compound, space group, case, method, result
In2SbSe, "R-3m, No. 166", -, PET-OMat-S (machine-learned potential), elastic stiffness coefficient c44 18.67 GPa; isotropic Poisson ratio (VRH) 0.364; longitudinal sound velocity vl (polycrystalline) 3.220 km s⁻¹; polycrystalline transverse sound velocity 1.487 km s⁻¹; Debye characteristic temperature from elastic data 165.4 K
InIrZrMg, "F-43m, No. 216", Sn replacing In, DD-RSH-CAM, (0/+) thermodynamic transition level above the valence band edge 0.90 eV; (0/+) thermodynamic transition level below the conduction band edge 0.01 eV